LaLuCu2O2S2 (P4mm)
functional: HSE06 hybrid DFT
V/N: 15.9 Å³/atom

K2PbSeS (P21/m)
functional: r²SCAN+rVV10
splitting of the top two valence bands: 0.52 eV

BC2N (Cm), (110) surface plane
functional: r2SCAN meta-GGA
surface energy: 2.58 J/m²

Sr15Cu(O2)16 (C2/m), (110) surface plane
functional: r2SCAN meta-GGA
surface energy: 0.72 J/m²

NaAl4W3Re4O27 (Pmc21), wavelength: 633, thickness: 10
functional: r²SCAN, from the optical spectrum
free-carrier plasma frequency ω_p: 2.95 eV

SrMg2PtSn (I4mm)
functional: r2SCAN meta-GGA
ħω_p (intraband, unscreened): 4.75 eV
lowest bare plasma energy over all polarisations: 3.94 eV
lowest bulk plasmon energy: 10.85 eV
localized surface plasmon resonance quality factor −ε_1/ε_2 at 633 nm: 0.39
percentage of solar radiation absorbed by an opaque slab: 41 %
visible light transmission (VLT) through a 10 nm film: 31 %

NaGaP2Se3S3 (P1)
functional: r²SCAN+D3(BJ)
ΔE_f: -0.59 eV atom⁻¹

KLaP4O12 (P21)
functional: r2SCAN meta-GGA
rms displacement u_rms of P along [100] at T = 298 K: 0.085 angstrom
b-axis RMS displacement of P at 298 K: 0.084 angstrom
√⟨u_c²⟩ of P at 298 K: 0.087 angstrom
rms displacement u_rms of O along [100] at T = 298 K: 0.116 angstrom
b-axis RMS displacement of O at 298 K: 0.116 angstrom
√⟨u_c²⟩ of O at 298 K: 0.124 angstrom

Pr2Br5 (P21/m)
functional: r²SCAN+rVV10 shifted to the HSE06 gap
remark: 4f levels left out
computed absorption onset energy minus bandgap: 0.21 eV
optical absorption edge at 10 μm⁻¹ (direct transitions only): 1.91 eV
589 nm absorption coefficient due to k-conserving transitions: 14 per μm
ideal solar cell efficiency for a 0.5 μm thick absorber with direct absorption only: 22.4 %

Cu2ScO4 (C2/c), temp. 300 K
functional: r2SCAN meta-GGA
cutoff frequency for 50% of the phonon heat transport in 100 nm grains: 112 cm-1
cutoff frequency for 90% of the phonon heat transport in 100 nm grains: 242 cm-1

Ti4SnPN2 (P-6m2)
functional: r2SCAN meta-GGA
bulk modulus B_0: 175 GPa

RbPb2P5O15 (Pc)
functional: r2SCAN meta-GGA
splitting of the top two valence bands: 0.03 eV